{"compound": "Hf8Ru3Au", "space_group": "P4/mmm", "method": "PET-OMat-S (machine-learned potential)", "single-crystal elastic constant C44 [GPa]": 63.36, "Poisson's ratio (Voigt–Reuss–Hill average)": 0.308, "longitudinal sound velocity v_l (polycrystalline) [km s⁻¹]": 4.046, "transverse sound velocity v_t of the polycrystalline aggregate [km s⁻¹]": 2.129, "elastic Debye temperature θ_D [K]": 265.1}
{"compound": "CsTl2ZnBr5", "space_group": "I4/mcm", "method": "r²SCAN+rVV10", "V_zz at the Zn nucleus [×10²¹ V/m²]": -1.44, "EFG asymmetry parameter η at the Zn site": 0.00, "unsigned quadrupole coupling constant (QCC) of Zn [MHz]": 4.24, "highest-frequency Zn NQR line [MHz]": 1.27}
{"compound": "PdZnIn", "space_group": "I4/mmm", "method": "DFT-r2SCAN", "DOS at the Fermi level [per eV per atom]": 0.34}
{"compound": "In3Zr12Hf", "space_group": "P4/mmm, No. 123", "method": "DFT-r2SCAN", "rigidity modulus [GPa]": 49.2, "Young's modulus (Y) [GPa]": 126, "Poisson's coefficient ν": 0.28, "volumetric mass density [g/cm³]": 7.43, "bulk modulus −V(∂P/∂V) [GPa]": 97.9, "A^U": 1.0}
{"compound": "Mg10TiSnO8(BO3)4", "space_group": "C2/m", "method": "DFT-r2SCAN", "per-atom electron population of the occupied B(2p) states": 1.0, "boron 2p band centre (filled states only, valence band top at zero) [eV]": -4.30, "per-atom electron population of the occupied O(2p) states": 5.2, "oxygen 2p band centre (filled states only, valence band top at zero) [eV]": -2.19}
{"compound": "AuAgIn4", "space_group": "P4/mmm", "method": "DFT-PBEsol", "D(E) averaged from about 0.2 eV below to about 0.2 eV above E_F [states/eV per atom]": 0.353}
{"compound": "W5Nb4", "space_group": "P-3m1, No. 164", "method": "rMS-RPBEl", "remark": "doubtful", "D(E) averaged from about 0.2 eV below to about 0.2 eV above E_F [states/eV per atom]": 0.528}
{"compound": "Ni4PdCoPt2Si4", "space_group": "Amm2, No. 38", "system": "ε_biax = +1% in the (001) plane", "method": "DFT-r2SCAN", "cell volume per atom [Å3/atom]": 12.3}
{"compound": "antiperovskite AlPr3C", "method": "DFT-r2SCAN", "V_zz at the Al nucleus [×10²¹ V/m²]": 0.00, "V_zz at the C nucleus [×10²¹ V/m²]": 0.00}
{"compound": "Mo10Ag6O33", "space_group": "P-1, No. 2", "system": "V_Mo, 2i site at (0.18, -0.0, 0.68)", "method": "r²SCAN with HSE06 band edges", "remark": "further charges may be stable", "zero-phonon line (ZPL) for hole capture at q = -3 [eV]": 2.13, "crossing-point barrier for nonradiative multiphonon hole capture by the center in charge state -3 [eV]": 0.20}
{"compound": "CuAlS2O8", "space_group": "C2/m, No. 12", "method": "r²SCAN+SOC", "valence-band spin-splitting energy [meV]": 0.00, "coefficient α of the SOC-induced valence-band spin splitting [eV Å]": 0.00, "conduction-band spin splitting Δ_c [meV]": 0.00, "spin-splitting parameter α of the conduction band [eV Å]": 0.00}
{"compound": "CsK5I6", "space_group": "C2/m", "method": "r²SCAN+rVV10", "calculated min. direct gap [eV]": 4.48, "calculated energy gap including spin-orbit interaction [eV]": 4.18}
{"compound": "Ca2BN2H", "space_group": "Pnma, No. 62", "system": "p-type carriers", "method": "r²SCAN+SOC", "Seebeck coefficient (1e+18 cm⁻³ doping, 600 K) [μV/K]": 679, "Seebeck coefficient (1e+19 cm⁻³ doping, 600 K) [μV/K]": 482, "Seebeck coefficient (1e+20 cm⁻³ doping, 600 K) [μV/K]": 293, "Seebeck coefficient (1e+21 cm⁻³ doping, 600 K) [μV/K]": 140}
{"compound": "RhMgSrBa", "space_group": "R3m, No. 160", "method": "r²SCAN+rVV10", "V_zz at the Ba nucleus [×10²¹ V/m²]": -2.15, "EFG asymmetry parameter η at the Ba site": 0.00, "unsigned quadrupole coupling constant (QCC) of Ba [MHz]": 12.3, "highest-frequency Ba NQR line [MHz]": 6.14, "V_zz at the Sr nucleus [×10²¹ V/m²]": 0.84, "EFG asymmetry parameter η at the Sr site": 0.00}
{"compound": "BaAl2Se2S2", "space_group": "Cccm", "system": "at 300 K", "method": "r²SCAN+rVV10", "median speed of heat-carrying phonons along the highest-κ direction [km s⁻¹]": 1.6, "median heat-carrier lifetime in the most thermally conductive direction [ps]": 8.5}
{"compound": "PbZn2O3", "space_group": "Immm", "system": "at 5 GPa", "method": "DFT-HSE06", "electron band mass [m_e]": 0.82}
{"compound": "AuAg2Ba2", "space_group": "C2/m, No. 12", "method": "DFT-r2SCAN", "reflectivity at 450 nm [%]": 47, "reflectivity at 550 nm [%]": 50, "reflectivity at 633 nm [%]": 57, "reflectivity at 650 nm [%]": 57}
{"compound": "Rb2Pb2S3", "space_group": "C2/c", "method": "r²SCAN+rVV10", "per-atom electron population of the occupied Rb(4p) states": 6.0, "rubidium 4p band centre (filled states only, valence band top at zero) [eV]": -10.65, "per-atom electron population of the occupied Pb(6s) states": 1.8, "lead 6s band centre (filled states only, valence band top at zero) [eV]": -6.98, "per-atom electron population of the occupied Pb(6p) states": 1.8, "per-atom electron population of the occupied S(3p) states": 4.9}
{"compound": "PbSiP2", "space_group": "I-42d", "system": "(110) surface", "method": "r²SCAN+rVV10", "surface energy [J/m2]": 0.66}
{"compound": "nitrosyl fluoride", "space_group": "P2_12_12_1, No. 19", "method": "r²SCAN+rVV10", "electron m* (∥ a) [m_e]": 2.2, "effective mass of electrons along the crystallographic b axis [m_e]": 5.7}
{"compound": "Sr29Sm2O32", "space_group": "I4/mmm", "method": "DFT-r2SCAN", "volumetric mass density [g/cm³]": 5.12}
{"compound": "Rb4U3SnS12", "space_group": "Im-3m", "method": "r²SCAN+rVV10", "electron band mass [m_e]": 4.10}
{"compound": "amorphous Si0.84Zr0.16OxNy (N/(N+O) = 0.79)", "method": "DFT-r2SCAN", "remark": "a learned potential made the glass", "static k value": 9.722}
{"compound": "Ga2Mg4Sr", "space_group": "Cmmm, No. 65", "system": "(010) face, outermost layer a half-occupied layer of Sr, subsurface Ga", "method": "DFT-r2SCAN", "shift of the outer Sr atoms toward the vacuum, relative to the slab midplane [Å]": -0.41}
{"compound": "ScNb5C6", "space_group": "C2/m", "method": "DFT-r2SCAN", "bulk modulus B_0 [GPa]": 289}
{"compound": "SrHg3F8", "space_group": "Pm-3m", "method": "TASK", "remark": "doubtful", "reciprocal of the direction-averaged inverse hole effective mass [m_e]": 2.765}
{"compound": "Pb3SnS4", "space_group": "C2/c", "system": "-1.5% uniaxial strain along [001], other dimensions held", "method": "DFT-HSE06", "average nearest-neighbor distance [Å]": 2.919}
{"compound": "I41md NbP(001) on Fd-3m Ge(110), fit 2", "method": "r²SCAN+rVV10", "minimum distance across the interface d_min [Å]": 2.65}
{"compound": "C8H7N3", "space_group": "P21/c", "method": "r²SCAN+rVV10", "cell volume per atom [Å3/atom]": 9.2}
{"compound": "Cu2BaF8", "space_group": "C2, No. 5", "method": "DFT-r2SCAN", "average second-order on-site IFC of Ba atoms [N/m]": 75, "average second-order on-site IFC of Cu atoms [N/m]": 507, "average second-order on-site IFC of F atoms [N/m]": 136}
{"compound": "SnIrS4", "space_group": "P21/m", "method": "r²SCAN+rVV10", "volumetric mass density [g/cm³]": 6.26, "E_compound − E_competing phases [meV atom⁻¹]": 8, "energy of cohesion [eV atom⁻¹]": 4.41}
{"compound": "Ba7InB6O18", "space_group": "R-3, No. 148", "method": "DFT-r2SCAN", "remark": "may be too low, without LO-TO splitting", "maximum phonon frequency [cm-1]": 1251}